Simulation summary

At the r²SCAN shifted to the HSE06 gap level, In2CrPuO8 (indium chromium plutonium oxide) (space group Cmmm) shows a calculated E_onset − Eg of 0.30 eV, an optical absorption edge at 10 μm⁻¹ (direct transitions only) of 2.98 eV, an α at 589 nm (direct transitions only) of 2.1 per μm and a limiting efficiency of a 0.5-micrometre-thick solar cell based on the direct absorption spectrum of 17.1 %.
According to r2SCAN meta-GGA, Ca4AgAu3 (space group Pmm2) has a formation energy from the elements of -0.7 eV per atom.
At the HSE06 hybrid DFT level, interstitial O in amorphous ZrSiO4 (mean over sites) (remark: this method missed its lab check; a learned potential made the glass; only 1 of 6 sites gave a value) shows an E_vert(0→+1) referenced to the valence band maximum of -0.16 eV, a vertical charge transition level below the CBM, charge 0 to +1 of 5.77 eV, an E_vert(-1→0) referenced to the valence band maximum of 0.06 eV and a vertical charge transition level below the CBM, charge -1 to 0 of 5.59 eV.
At the r²SCAN+rVV10 level, F-43m ZnTe(110) on P4/nmm Ba2OTe(001) shows a work of separation of 0.26 J/m², a minimum interfacial distance of 2.64 Å and an interface dipole potential of 0.88 eV.